Computed values

PBE predicts that trigonal LaCuI (lanthanum copper iodide) [P3̄m1, trigonal] has a volume of the conventional unit cell (6 atoms) of 202.0 Å³ and a volume per atom of 33.66 Å³. HSE06 predicts that trigonal Cd₂Be₄Se₃Te₃ [P3m1, trigonal] has a volume of the conventional unit cell of 281.6 Å³ and a number of formula units Z of 1. r²SCAN gives tetragonal ScAl₁₉As₂₀ (scandium aluminum arsenide) [P4̄, tetragonal] a volume of the conventional unit cell of 926.0 Å³ and a number of formula units Z of 1. HSE06 gives Ca3Cu12Sn16VO48 [Fmm2] a volume of the conventional unit cell (320 atoms) of 3590 Å³.